Calculated properties

Compound  Space group  Functional  Cell volume V [Å³]  Number of formula units Z
Mn16PdCr7O32  P1, triclinic  HSE  612.1  1